[PBEsol] La23HgAl72 in P-6m2: ρ_calc = 4.28 g/cc, E_hull (compound itself excluded from the hull) = 27 meV/atom, density of states at the Fermi energy = 0.40 per eV per atom
[r2SCAN] LuNiC2 in #8: ρ_calc = 9.38 g/cc, E_hull (compound itself excluded from the hull) = -44 meV/atom, cohesive energy = 6.47 eV/atom, density of states at the Fermi energy = 0.12 per eV per atom
[r²SCAN+rVV10] CuInSi2As4 in #82: ρ_calc = 5.04 g/cc, E_hull (compound itself excluded from the hull) = -6 meV/atom, cohesive energy = 3.76 eV/atom
[r²SCAN+rVV10] Zr0.36Hf0.26La0.26Mg0.12O1.75 glass (remark: a learned potential made the glass): density d = 6.57 g/cc
[r2SCAN] Mn3Ge in #107: ρ_calc = 7.16 g/cc
[r²SCAN+rVV10] Mg4HfN4 in #58: ρ_calc = 4.70 g/cc, E_hull (compound itself excluded from the hull) = 79 meV/atom, cohesive energy = 4.91 eV/atom
[PBEsol] PdSn in #11: ρ_calc = 10.06 g/cc, average nearest-neighbor distance ⟨d_NN⟩ = 2.761 Å, lattice parameter along the a axis = 3.391 Å, cell length b = 4.250 Å, unit-cell parameter c = 5.426 Å, lattice angle β of the conventional cell = 108.1 °
[PBEsol] YMgNi2Si2 in #164: ρ_calc = 5.18 g/cc, density of states at the Fermi energy = 0.52 per eV per atom
[PBEsol] Au4Zr2Se3S3 in #8: ρ_calc = 7.419 g/cc, average nearest-neighbor distance ⟨d_NN⟩ = 2.410 Å, cell length b = 3.837 Å, unit-cell parameter c = 8.335 Å, lattice angle β of the conventional cell = 103.9 °, ⟨d_NN⟩ (Au site, 7-fold coordination) = 2.961 Å
[r²SCAN+rVV10] ZrNb2O7 in #14: ρ_calc = 5.29 g/cc, cohesive energy = 7.11 eV/atom
[vdW-DF3-opt2] InSn2As2 in #166: ρ_calc = 6.47 g/cc, E_hull (compound itself excluded from the hull) = 22 meV/atom, density of states at the Fermi energy = 0.32 per eV per atom
[r2SCAN] La2ScZrN4 in #74: ρ_calc = 6.63 g/cc, E_hull (compound itself excluded from the hull) = 99 meV/atom, cohesive energy = 6.31 eV/atom, density of states at the Fermi energy = 0.18 per eV per atom
[r2SCAN] Sb3S4 in #176: ρ_calc = 4.637 g/cc, average nearest-neighbor distance ⟨d_NN⟩ = 2.672 Å, lattice parameter along the a axis = 10.43 Å, unit-cell parameter c = 3.755 Å, mean distance between the S site and its first-shell neighbors = 2.776 Å
[r2SCAN] non-crystalline Mg0.56Cu0.23P0.21 (remark: a learned potential made the glass; the alloy has partly unmixed): density d = 3.12 g/cc
[r2SCAN] SrAl2Ge2 in #164: ρ_calc = 4.12 g/cc, E_hull (compound itself excluded from the hull) = -121 meV/atom, cohesive energy = 3.84 eV/atom, density of states at the Fermi energy = 0.05 per eV per atom
[r²SCAN+rVV10] Ti0.36Hf0.32Nb0.32O2.16 glass (remark: a learned potential made the glass): volumetric mass density = 5.707 g/cc, Young's modulus = 102.893 GPa, ⟨CN_cation⟩ = 5.824, average bond length = 2.009 Å, E_form = -3.263 eV/atom